Calculated properties

With r²SCAN, we obtain for the Pt$_{2}$NiGe(001) surface [Fmmm] (Ge-terminated, with 2 Pt beneath and, on the other side, Pt$_{2}$Ni$_{2}$-terminated, with Ge beneath) an average surface energy of 2.00 J m⁻² and an average isotropic surface stress (positive = tensile) of 3.6 N/m.
With r²SCAN, we obtain for the Ru$_{7}$IrO$_{16}$(011) surface [Immm] (O-terminated, with RuO$_{2}$, O, Ru, O, RuO$_{2}$, O, Ru, O and IrO$_{2}$ beneath and, on the other side, Ru-terminated, with O, RuO$_{2}$, O, Ru, O and IrO$_{2}$ beneath) an average surface energy of 1.92 J m⁻² and an average isotropic surface stress (positive = tensile) of -0.3 N/m.
With r²SCAN, we obtain for the Hf$_{13}$S$_{24}$(110) surface [P$\bar{1}$] (terminated by 12 S, with 12 Hf beneath and, on the other side, Hf-terminated, with 12 S beneath) an average surface energy of 0.23 J m⁻² and an average isotropic surface stress (positive = tensile) of -0.1 N/m.
With r²SCAN, we obtain for the Sc$_{5}$SeS$_{5}$(20$\bar{1}$) surface [C2/m] (Sc$_{2}$S$_{3}$-terminated, with Sc$_{3}$SeS$_{2}$ beneath and, on the other side, Sc$_{3}$SeS$_{2}$-terminated, with Sc$_{2}$S$_{3}$ beneath) an average surface energy of 0.61 J m⁻² and an average isotropic surface stress (positive = tensile) of 1.6 N/m.
Calculations on the Sr$_{14}$Al$_{8}$Ge$_{3}$(10$\bar{1}$1) surface [R$\bar{3}$] (terminated by a half-occupied layer of Sr, with Sr beneath and, on the other side, terminated by a half-occupied layer of Sr, with Al beneath) with r²SCAN yield an average surface energy of 0.73 J m⁻² and an average isotropic surface stress (positive = tensile) of 0.1 N/m.